Computed values

With r2SCAN+U+rVV10, we obtain for AgMoCl6 in P-1 an energy above hull of 12 meV/atom, a states at Fermi level of 0.28 per eV per atom, an unenhanced Sommerfeld coefficient of 5.20 mJ/(mol K²) and a density of 3.56 g/cm³.